Crystal & Space group & Functional & Result \\
\hline
Al$_{2}$Sr$_{2}$SiO$_{7}$ & P2$_{1}$ & r²SCAN & bulk modulus B 106 GPa \\
WTa$_{3}$Zr$_{2}$ & R$\bar{3}$m & r²SCAN & Ta quadrupolar coupling magnitude 631 MHz; frequency of the uppermost Ta NQR line 133 MHz; main component V$_{zz}$ of the EFG tensor at W 18.5 ×10²¹ V/m²; (V$_{xx}$ − V$_{yy}$)/V$_{zz}$ at the W site 0.00 \\